DFT results

crystal, symmetry, theory, result
intermetallic Ti2VPd, Fm-3m, r2SCAN, unit-cell volume 246.9 Å³; number of atoms in the cell 16
potassium telluride (K2Te), Fm-3m, PET-OMat-S+D3(BJ) (machine-learned potential), unit cell volume 528.6 Å³; number of formula units Z 4
zirconium cobalt nickel silicide (Zr4CoNi3Si4), Pm, PBE, unit cell volume 180.1 Å³; number of formula units Z 1
Cs3NbO2S2, Imm2, PBEsol+U, volume of the unit cell (16 atoms) 548.1 Å³
YAl2B5N8, P3m1, r²SCAN+D3(BJ)-ATM, volume of the conventional unit cell (16 atoms) 177.6 Å³; volume per atom 11.10 Å³
RbSbCl2F4, C2/m, r2SCAN, cell volume 348.3 Å³; number of atoms in the cell 16
terbium nickel boride (Tb3Ni8B6), Fmmm, PBE, unit cell volume (68 atoms) 763.0 Å³; volume per atom 11.22 Å³
intermetallic LaAgGa, P6_3/mmc, PET-OMat-S (machine-learned potential), unit cell volume (Z = 2) 145.1 Å³
barium iodide (BaI2), P-62m, AM05, conventional cell volume 373.7 Å³; number of formula units Z 3; volume per atom 41.52 Å³
cesium thallium chloride (CsTlCl3), Fm-3m, LDA, unit cell volume (Z = 8) 1272 Å³
nickel niobium selenide (NiNb3Se6), P6_322, r2SCAN, cell volume (20 atoms) 398.4 Å³; volume per atom 19.92 Å³
YTe2, P4/nmm, PET-OMAD-S (machine-learned potential), unit cell volume 168.0 Å³; number of atoms in the cell 6
LiFe(TeO3)2, P3, r²SCAN+U, cell volume V (10 atoms) 140.8 Å³
copper mercury gallium sulfide (CuHg2GaS4), I-4, PET-OMat-S (machine-learned potential), volume of the conventional unit cell 362.7 Å³; number of formula units Z 2
Nb4AlSiC2, P-6m2, MACE-MPA-0 (machine-learned potential), conventional cell volume 114.9 Å³; number of atoms in the cell 8
KLaRu2O6, Imm2, MACE-MPA-0 (machine-learned potential), unit-cell volume (Z = 2) 249.9 Å³